Computed values

* Au1 Ga1 Te3(010) surface (P$\bar{1}$, #2), 12.8 Å thick: HISS theoretical E$_g$^dir 0.513 eV
* Mn3 V13 (Amm2, #38): DFT (r2SCAN) magnetization M 0.00 μB/atom
* Ge1 Te2 (P$\bar{3}$m1, #164): vdW-DF3-opt2 sliding barrier ΔE$_{slide}$ 9.92 meV/Å², interlayer sliding barrier (at the harder gap if there are two) 9.92 meV/Å²
* Hf3 Rh2 V1 (P4/mmm, #123): DFT (r2SCAN) abs(m$_{spin}$) on V (SOC) 1.90 Bohr magnetons
* Cu4 Sb1 (I4/m, #87): DFT (r2SCAN) spectral extent of optical hyperbolicity 0.00 eV, mean imaginary part of the interband dielectric function from 800 to 2500 nm 31
* C$_7$H$_5$NO$_5$Pb (P2$_1$/c, #14): hybrid DFT (HSE06) theoretical bandgap 3.69 eV
* O32 Pb16 Si1 Ti7 (Cm, #8): r2SCANh average volume per atom 17.6 Å3/atom
* rock-salt TmP, electrons: r2SCAN+SOC (remark: The undoped crystal's own electrons and holes change the coefficient by 10 μV/K or more up to 10²⁰ per cm³ at 300 K, up to 10²¹ at 600 K and up to 10²¹ at 900 K, and the second set's often at heavier doping and lower temperature too. Those values hang on the overlap, and on giving electrons and holes the same relaxation time. r2SCAN can close a real gap. In the DFT code and without spin-orbit coupling, HSE06 gives these bands no gap) peak relaxation-time-normalized power factor at 300 K 1.9 ×10¹⁰ W/(m K² s), peak relaxation-time-normalized power factor at 600 K 7.3 ×10¹⁰ W/(m K² s), peak relaxation-time-normalized power factor at 900 K 15 ×10¹⁰ W/(m K² s)
* Mg3 Nb6 O11 (P$\bar{3}$m1, #164), electrons: HSE06+SOC peak relaxation-time-normalized power factor at 300 K 13 ×10¹⁰ W/(m K² s), peak relaxation-time-normalized power factor at 600 K 23 ×10¹⁰ W/(m K² s), peak relaxation-time-normalized power factor at 900 K 28 ×10¹⁰ W/(m K² s)
* Ag2CdZn3Ga2S8 (P1), Ga vacancy, site 1a at 0.49 0.34 1.0, in the growth that favours it most: r2SCAN with HSE06 band edges defect formation energy at the valence band maximum (q = -3) 7.27 eV
* Ba2 Fe1 O6 Pt1 (R$\bar{3}$m, #166): r2SCAN+U avg. Bader vol. (Ba) 22.0 Å3, avg. Bader vol. (Fe) 7.4 Å3, avg. Bader vol. (Pt) 11.4 Å3, avg. Bader vol. (O) 12.4 Å3
* Mg4 S1 Se3 (Cm, #8): DFT (PBEsol) lowest optical phonon frequency at Γ (imaginary shown as negative) 56.93 cm-1